According to G0W0@HSE06 with spin-orbit coupling, Ge2Te in Cmcm, orthorhombic (start: HSE06) has an energy margin of the class assignment at the G0W0 level of 0.56 eV, an E_inv (G0W0, negative for inverted bands) of -0.56 eV and a lasting inversion energy from one-shot GW of -0.56 eV.